Calculated properties

crystal  space group  method  result
SrMg5Te6  C2/m  r2SCAN meta-GGA  cell volume 677.4 Å³; number of atoms in the cell 24; volume per atom 28.23 Å³
ε-Hf3N2  -  r²SCAN+D3(BJ)  cell volume (hexagonal axes, 15 atoms) 205.9 Å³
Ru3Ir  Pmm2  r2SCAN meta-GGA  cell volume 54.90 Å³; number of formula units Z 1
TiW2  Fd-3m  DFT (PBEsol)  cell volume 405.3 Å³; number of atoms in the cell 24
In5P3Sb2  Imm2  PET-MAD-S 1.6 (machine-learned potential)  cell volume 580.9 Å³; number of formula units Z 2
Mg3ZrTi2Pd6  Immm  DFT (PBEsol)  cell volume (24 atoms) 381.6 Å³; volume per atom 15.90 Å³
SrCdSi  P-6m2  r2SCAN meta-GGA  cell volume (Z = 1) 81.22 Å³
Cd6S2Se3Te  P3m1  WC  cell volume (Z = 1) 333.0 Å³
Tl2Cl3  R-3  r²SCAN+rVV10  cell volume (hexagonal axes, Z = 6) 930.3 Å³; volume per atom 31.01 Å³
rock-salt lutetium bismuthide  Fm-3m  r²SCAN+rVV10  cell volume (8 atoms) 234.6 Å³; volume per atom 29.33 Å³
In3GaB2As6  P3m1  r²SCAN-L  cell volume 272.1 Å³; number of atoms in the cell 12
CaSiTeO6  P312  HSEsol  cell volume (9 atoms) 104.0 Å³